DFT results

r2SCAN meta-GGA predicts that CuAg₅ [Cm] has a σ_abs/V for a small spherical nanoparticle in water at λ = 400–700 nm of 36 μm²/μm³ and a σ_abs/V for a small spherical nanoparticle in water at λ = 700–1350 nm of 0.69 μm²/μm³.

r2SCAN meta-GGA predicts that Sc4GeAs2Se [P2/m] has a σ_abs/V for a small spherical nanoparticle in water at λ = 400–700 nm of 14 μm²/μm³ and a σ_abs/V for a small spherical nanoparticle in water at λ = 700–1350 nm of 6.2 μm²/μm³.

r2SCAN meta-GGA gives Y₄Ga₂Si₅ [P2/m] a σ_abs/V for a small spherical nanoparticle in water at λ = 400–700 nm of 13 μm²/μm³ and a σ_abs/V for a small spherical nanoparticle in water at λ = 700–1350 nm of 4.5 μm²/μm³.

r2SCAN meta-GGA predicts that MgPd₄Sn₅ [C2/m] has a σ_abs/V for a small spherical nanoparticle in water at λ = 400–700 nm of 17 μm²/μm³ and a σ_abs/V for a small spherical nanoparticle in water at λ = 700–1350 nm of 4.2 μm²/μm³.

r2SCAN+rVV10 predicts that SrVP [P4/nmm] has a σ_abs/V for a small spherical nanoparticle in water at λ = 400–700 nm of 20 μm²/μm³ and a σ_abs/V for a small spherical nanoparticle in water at λ = 700–1350 nm of 9.1 μm²/μm³.

r2SCAN meta-GGA gives AgZn2Al6 [C2/c] a σ_abs/V for a small spherical nanoparticle in water at λ = 400–700 nm of 3.5 μm²/μm³ and a σ_abs/V for a small spherical nanoparticle in water at λ = 700–1350 nm of 0.98 μm²/μm³.

r2SCAN meta-GGA gives Sc₄Mg₂Zr [Cmmm] a σ_abs/V for a small spherical nanoparticle in water at λ = 400–700 nm of 21 μm²/μm³ and a σ_abs/V for a small spherical nanoparticle in water at λ = 700–1350 nm of 4.7 μm²/μm³.

r2SCAN meta-GGA gives Ba₇Ru₄O₁₅Br₂ [R3̄m] a σ_abs/V for a small spherical nanoparticle in water at λ = 400–700 nm of 3.9 μm²/μm³ and a σ_abs/V for a small spherical nanoparticle in water at λ = 700–1350 nm of 4.8 μm²/μm³.

r2SCAN meta-GGA predicts that Sc₄NiRu₂Sn [R3̄m] has a σ_abs/V for a small spherical nanoparticle in water at λ = 400–700 nm of 14 μm²/μm³ and a σ_abs/V for a small spherical nanoparticle in water at λ = 700–1350 nm of 7.3 μm²/μm³.

r2SCAN meta-GGA predicts that Ta₄WC₅ [R3̄m] has a σ_abs/V for a small spherical nanoparticle in water at λ = 400–700 nm of 27 μm²/μm³ and a σ_abs/V for a small spherical nanoparticle in water at λ = 700–1350 nm of 2.8 μm²/μm³.

r2SCAN meta-GGA gives ScAu₆In [C2/m] a σ_abs/V for a small spherical nanoparticle in water at λ = 400–700 nm of 15 μm²/μm³ and a σ_abs/V for a small spherical nanoparticle in water at λ = 700–1350 nm of 3.4 μm²/μm³.

r2SCAN meta-GGA predicts that Pt₂Zn [Pnma] has a σ_abs/V for a small spherical nanoparticle in water at λ = 400–700 nm of 14 μm²/μm³ and a σ_abs/V for a small spherical nanoparticle in water at λ = 700–1350 nm of 3.0 μm²/μm³.